Calculated properties

ordered Zr0.75Ti0.25O2 in I-42m, tetragonal
functional: r²SCAN+rVV10
cell volume per atom: 11 A^3/atom

Zn2CrN3 in Cmc2_1, orthorhombic
functional: r2SCAN
cell volume per atom: 11 A^3/atom

Mg2Cd2ZnSe5 in Imm2, orthorhombic
functional: PET-MAD-S 1.6 (machine-learned potential)
cell volume per atom: 26 A^3/atom

Ba3O2 in I41md
functional: r²SCAN+rVV10
cell volume per atom: 36 A^3/atom